Calculated properties

compound  method  highest polar longitudinal frequency [cm-1]
half-Heusler HfCoSb  r²SCAN  287